DFT-r2SCAN run on Fe₆₁Co₁₉B₁₅W₅ metallic glass (remark: a learned potential made the glass) finished: cv (harmonic, 100 K) = 0.213 J g⁻¹ K⁻¹, cv (harmonic, 150 K) = 0.295 J g⁻¹ K⁻¹, cv (harmonic, 200 K) = 0.342 J g⁻¹ K⁻¹, cv (harmonic, 250 K) = 0.372 J g⁻¹ K⁻¹, cv (harmonic, 300 K) = 0.390 J g⁻¹ K⁻¹, cv (harmonic, 400 K) = 0.412 J g⁻¹ K⁻¹
r²SCAN+rVV10 run on a-(SiO₂)₀.₇₂₂(Na₂O)₀.₂₇₈ (remark: a learned potential made the glass) finished: cv (harmonic, 100 K) = 0.358 J g⁻¹ K⁻¹, cv (harmonic, 150 K) = 0.523 J g⁻¹ K⁻¹, cv (harmonic, 200 K) = 0.648 J g⁻¹ K⁻¹, cv (harmonic, 250 K) = 0.746 J g⁻¹ K⁻¹, cv (harmonic, 300 K) = 0.826 J g⁻¹ K⁻¹, cv (harmonic, 400 K) = 0.944 J g⁻¹ K⁻¹